First-principles data

| Crystal | Symmetry | Theory | CBM energy minus n-type Fermi-level pinning energy [eV] | p-type doping limit relative to the valence band maximum [eV] |
|---|---|---|---|---|
| tetragonal Ag2HgGeSe4 | I-42m | the study of doping limits (r2SCAN, against HSE06's band edges) | -0.30 | 0.22 |
| trigonal Mg2ZnP2 (magnesium zinc phosphide) | P3m1 | the study of doping limits (r2SCAN, against HSE06's band edges) | 0.35 | -0.04 |
| triclinic Sm4PdO7 (samarium palladium oxide) | P-1 | the study of doping limits (r2SCAN, against HSE06's band edges) | 0.617 | 0.77 |